Formula; Space group; System; Theory; Remark; Result
orthorhombic MgPd2As; Pnma, no. 62; (001) slab, thickness t = 5.6 Å; HSE06; -; theoretical energy band gap 0.00 eV
tetragonal ordered In0.5Al0.5Se; I4/mcm, no. 140; -; Boltzmann equation in r2SCAN; without scattering by electrons; "lattice thermal conductivity anisotropy ratio κ_max/κ_min at 300 K (BTE, r2SCAN) 7.17; lowest directional κL at 300 K (r2SCAN, phonon BTE) 0.63 W/(m·K); isotropic average of the lattice thermal conductivity at 300 K at the r2SCAN level 1.93 W/(m·K)"